First-principles data

- tetragonal TiPbO$_3$ (space group P4mm): SevenNet-0 (machine-learned potential) (remark: doubtful: it relaxed to a cell whose proportions differ from the given one's by over 8%) volume of the conventional unit cell (Z = 1) 71.31 Å³, volume per atom 14.26 Å³
- Ga$_3$InN$_2$Sb$_2$ (space group R3m): PET-MAD-S 1.6 (machine-learned potential) conventional cell volume (hexagonal axes) 491.3 Å³, number of formula units Z 3
- VNiNa$_2$F$_7$ (space group Imma): r2SCAN+U conventional cell volume 551.3 Å³, number of formula units Z 4
- Pt$_4$Br$_7$F$_9$ (space group P1): r2SCAN+rVV10 unit cell volume 391.0 Å³, number of formula units Z 1
- PtGe2 (space group Cmce): r2SCAN volume of the unit cell (Z = 4) 208.2 Å³, volume per atom 17.35 Å³
- Zn$_2$CoMn (space group P4/mmm): PBEsol cell volume 48.90 Å³, number of formula units Z 1
- AlLiS$_2$ (space group I$\bar{4}$2d): PET-MAD-S 1.6 (machine-learned potential) volume of the conventional unit cell (16 atoms) 318.0 Å³
- t-ZrO$_2$: PBE cell volume (Z = 2) 69.11 Å³, volume per atom 11.52 Å³
- SnLa$_{31}$O$_{32}$Se$_8$S$_{16}$ (space group Cmm2): r2SCAN unit-cell volume (352 atoms) 7205 Å³
- beta-MoSi2 (space group P6222): PET-OMat-S+D3(BJ) (machine-learned potential) unit cell volume 117.6 Å³, number of atoms in the cell 9, volume per atom 13.07 Å³
- GaHg$_2$CuS$_4$ (space group I$\bar{4}$2m): PET-MAD-S 1.6 (machine-learned potential) conventional cell volume (16 atoms) 353.7 Å³
- ilmenite-type TiZnO$_3$: r2SCAN unit cell volume (hexagonal axes) 309.0 Å³, number of formula units Z 6, volume per atom 10.30 Å³
- FeBa$_2$TlO$_5$ (space group P4/mmm): r2SCAN+U unit cell volume (9 atoms) 139.2 Å³
- WTaC$_2$ (space group Imm2): PBE unit cell volume (Z = 2) 87.35 Å³, volume per atom 10.92 Å³
- half-Heusler TiFeTe: r2SCAN+rVV10 conventional cell volume 197.8 Å³, number of formula units Z 4
- NbCsO$_3$ (space group R3m): HSE06 conventional cell volume (hexagonal axes, Z = 3) 231.7 Å³
- InCaO$_2$I (space group C2/m): MACE-MPA-0 (machine-learned potential) conventional cell volume (20 atoms) 427.1 Å³
- CsAu4 (space group P-6m2): r2SCAN unit cell volume 128.0 Å³, number of formula units Z 1, volume per atom 25.59 Å³
- Zn$_2$HgBeS$_4$ (space group I$\bar{4}$2m): HSE06 volume of the conventional unit cell 312.6 Å³, number of formula units Z 2
- NaCl-type AlAs: GFN1-xTB (tight binding) volume of the unit cell (8 atoms) 132.6 Å³
- KBiZr2O6 (space group P4/mmm): r2SCAN volume of the unit cell (Z = 1) 140.8 Å³, volume per atom 14.08 Å³
- MgCaAsI (space group Pmm2): PET-OMat-S+D3(BJ) (machine-learned potential) unit cell volume (4 atoms) 142.0 Å³, volume per atom 35.49 Å³
- Ti$_7$ZrSi$_8$ (space group Pmmm): PET-OMAD-S (machine-learned potential) volume of the conventional unit cell 232.6 Å³, number of formula units Z 1, volume per atom 14.53 Å³
- cubic perovskite NiKF$_3$: PET-OMat-S (machine-learned potential) (remark: not the ground state) conventional cell volume 67.33 Å³, number of formula units Z 1